First-principles data

Within r2SCAN meta-GGA, IrSn2 (Fm-3m, No. 225) is found to have a lattice parameter a of 6.368 Å, a D_calc of 11.05 g/cm³, a mean nearest-neighbour distance of 2.758 Å and a minimum Ir–neighbor distance d_min of 2.758 Å. In the lab, it shows a = 6.34 Å (fluorite, 298 K).

Within r2SCAN+U shifted to the HSE06 gap, Ba3Cr2NpO9 (P-3m1) is found to have an ordinary index no at 589 nm (E ⊥ c) of 2.38 and a real part of the refractive index for E ∥ c at 589 nm of 2.45.

MgMnTeO6 (P-31c, No. 163) was studied in r2SCAN+U, where its modulus of elasticity in shear equals 78.2 GPa, its Young's modulus E equals 197 GPa, its Poisson ratio equals 0.26, its D_calc equals 5.19 g/cm³, its bulk modulus B equals 126 GPa and its elastic anisotropy index Aᵁ equals 0.65.

Mg8Ga2Sn (C2/m, No. 12) was studied in r2SCAN meta-GGA, where its average volume of magnesium atoms by Bader partitioning equals 9.3 Å3, its average volume of gallium atoms by Bader partitioning equals 51.4 Å3 and its average volume of tin atoms by Bader partitioning equals 56.7 Å3.

Within r2SCAN meta-GGA, Zr3NbRh2 (P4/mmm, No. 123) is found to have a nearest-neighbour bond length d(Zr–Rh) of 2.81 Å and a nearest-neighbour bond length d(Zr–Nb) of 2.94 Å.

Within MACE-MPA-0 (machine-learned potential), NbRuIr (P63/mmc, No. 194) is found to have an elastic constant C44 of 76.63 GPa, a ν (Hill average) of 0.351, a longitudinal wave velocity of the polycrystalline aggregate of 5.713 km s⁻¹, a speed of sound (shear waves, polycrystal) of 2.735 km s⁻¹ and a Debye temperature derived from elastic moduli of 367.2 K.

BAs(001) with a Zr2Ni overlayer was studied in r2SCAN with HSE06 band edges (remark: this method failed its lab check), where its n-SBH equals 1.00 eV and its p-SBH equals 0.76 eV.

ZnIn2SnO6 (Ibca, No. 73) (temperature: 300) was studied in Boltzmann equation in r2SCAN, where its orientation-averaged phonon thermal conductivity at 300 K from r²SCAN Boltzmann transport calculations equals 5.42 W/m-K, its r2SCAN phonon thermal conductivity κph in the direction of poorest heat conduction at 300 K equals 5.31 W/m-K, its r2SCAN anisotropy ratio (max/min) of the lattice thermal conductivity κL at 300 K equals 1.05, its r2SCAN average phonon linewidth-to-frequency ratio at 300 K equals 2.9 % and its off-diagonal fraction κOD/κL at 300 K (BTE, r2SCAN) equals 14.37 %.

Ga2SnTe4 (P4/n, No. 85) was studied in r2SCAN+rVV10, where its average volume per atom equals 31.3 A^3/atom.

Li3LaAs2 (P-3m1, No. 164) was studied in r2SCAN meta-GGA, where its highest phonon frequency ω_max equals 433 cm^-1, its frequency of the uppermost LO branch as q → 0 equals 412 cm^-1, its mean phonon frequency equals 220 cm^-1, its first-moment Debye temperature equals 423 K, its largest frequency gap in the phonon band structure equals 44 cm^-1 and its ZPE equals 41.0 meV per atom.

Rh3PdSn4 (Pm, No. 6) was studied in r2SCAN meta-GGA, where its average Bader charge of Rh equals -0.70 e, its average Bader charge of Pd equals -0.59 e and its average Bader charge of Sn equals 0.67 e.

Sc2N (R-3m) was studied in GGA-PBEsol, where its bulk modulus B0 equals 106 GPa.

Within r2SCAN, against HSE06's band edges, N on O's site in Ga4As2O9 (Pmc21) is found to have a donor ionization energy of 2.70 eV, an acceptor ionization energy of 1.76 eV and a depth of the deepest energy level introduced by nitrogen of 1.76 eV.

Cd2ZnSe2S (Cmc21) was studied in r2SCAN+rVV10, where its Pugh's ductility index (B/G) equals 3.25, its longitudinal elastic wave velocity (vl) equals 4.04 km s⁻¹, its transverse wave speed cT equals 1.89 km s⁻¹, its Debye sound velocity vD equals 2.13 km s⁻¹, its ΘD equals 216 K and its theoretical minimum κL equals 0.51 W/m-K.

Within r2SCAN meta-GGA, Mn3Ni9Ga4 (Pm-3m, No. 221) is found to have an E_form of -0.34 eV/atom.

Within r2SCAN+rVV10, Y5ZnTe4 (I4/m, No. 87) is found to have a plasma energy ħω_p of 2.37 eV, a root-mean-square Fermi velocity of 4.36 ×10⁵ m/s, a product of electrical resistivity ρ and carrier mean free path λ of 40.2 ×10⁻¹⁶ Ω m², a minimum plasma energy ħω_p of 2.29 eV, a max. plasma freq. of 2.53 eV and a product of bulk resistivity and mean free path (ρ0λ) along the optimal axis of 33.7 ×10⁻¹⁶ Ω m².

Within r2SCAN+rVV10, Ca2Y3Se6 (C2/m, No. 12) is found to have a plasma energy ħω_p of 2.75 eV, a root-mean-square Fermi velocity of 5.64 ×10⁵ m/s, a product of electrical resistivity ρ and carrier mean free path λ of 37.4 ×10⁻¹⁶ Ω m², a minimum plasma energy ħω_p of 2.45 eV, a max. plasma freq. of 2.92 eV and a product of bulk resistivity and mean free path (ρ0λ) along the optimal axis of 33.3 ×10⁻¹⁶ Ω m².

Pu7O12 (R-3) was studied in r2SCAN meta-GGA, where its computed band-gap energy equals 0.00 eV.

Within r2SCAN+rVV10, Al0.47Si0.35Ba0.18Ox glass (remark: a learned potential made the glass) is found to have a material density of 3.24 g/cm³.

Within r2SCAN meta-GGA, Ta11Nb5 (Pm) is found to have an average Bader charge of Ta of -0.06 e and an average Bader charge of Nb of 0.13 e.

Within r2SCAN and r2SCAN+rVV10, Sr3AlSb3 (Cmce, No. 64) is found to have a high-frequency dielectric constant ε∞ of 9.01, a lattice contribution to the static dielectric constant of 6.67, an index of refraction of 3.00, an optical anisotropy Δn of 0.128, a reflectivity below the band gap of 0.250 and an electronic polarizability of 41.4 Å³ per formula unit.

Within r2SCAN meta-GGA, Y3Pt12Sn (P4/mmm, No. 123) is found to have a plasma energy ħω_p of 3.42 eV, a root-mean-square Fermi velocity of 3.52 ×10⁵ m/s, a product of electrical resistivity ρ and carrier mean free path λ of 16.7 ×10⁻¹⁶ Ω m², a minimum plasma energy ħω_p of 2.72 eV, a max. plasma freq. of 3.72 eV and a product of bulk resistivity and mean free path (ρ0λ) along the optimal axis of 14.6 ×10⁻¹⁶ Ω m².

Within r2SCAN meta-GGA, Ti3NiIr2In2Ga (Amm2, No. 38) is found to have a real part of the relative permittivity at 633 nm of 5.6 and an imaginary part of the relative permittivity at 633 nm of 27.

Within HSE06 + spin-orbit coupling, conduction electrons in BaGa4O7 (Pmn21, No. 31) is found to have a peak τ-scaled power factor σS²/τ at 300 K of 2.5 ×10¹⁰ W/(m K² s), a peak τ-scaled power factor σS²/τ at 600 K of 6.9 ×10¹⁰ W/(m K² s) and a peak τ-scaled power factor σS²/τ at 900 K of 13 ×10¹⁰ W/(m K² s).

Within HSE06 hybrid DFT, TaVTe4 (P2/m, No. 10) is found to have a computed band-gap energy of 0.00 eV.

Within r2SCAN+D3(BJ), bismuth selenobromide (P63mc, No. 186) is found to have a lowest ω_opt(Γ) (< 0 if imaginary) of 18.17 cm^-1.

Within r2SCAN with HSE06 band edges, fluorine at the oxygen position (F(O)) in lanthanum copper oxyselenide (P4/nmm, No. 129) (in the growth that favours it most) (remark: further charges may be stable) is found to have a charge-state +1 formation energy (EF at the VB maximum) of -0.58 eV and a charge-state 0 formation energy (EF at the VB maximum) of 2.11 eV.

Within r2SCAN meta-GGA, CsZn3F9 (P6/mmm) is found to have a luminous transmittance of a 10 nm thick film of 91 %, a bandwidth of hyperbolic dispersion of 0.00 eV and an average interband ε₂ between 800 and 2500 nm of 2.8.

Within HSE06+D3, SiH4 (I-43m) (remark: doubtful: two programs disagree under rev-vdW-DF2) is found to have a lattice parameter a of 5.211 Å.

Within r2SCAN meta-GGA, V2Ni9Ag (P4/mmm, No. 123) is found to have an E_form of -0.07 eV/atom.

Carbon at the nitrogen position (C(N)) in Ba3Sr3Sb2N2 (P63/mmc, No. 194) was studied in r2SCAN+rVV10 with HSE06 band edges, where its (0/-) charge transition level above the VBM equals 0.84 eV and its (0/-) charge transition level below the CBM equals 0.51 eV.

Within a photodiode's simulation (drift-diffusion, with HSE06's gap and AMSET on r2SCAN's bands), Na2MgH4 (I4/mmm, No. 139) (wavelength: 248, thickness: 2000, diameter: 50, bias: 3, gap: HSE06, bands: semilocal) is found to have a quantum efficiency under 248 nm illumination of 0.00 % and a bandwidth × quantum efficiency of 0.00 GHz.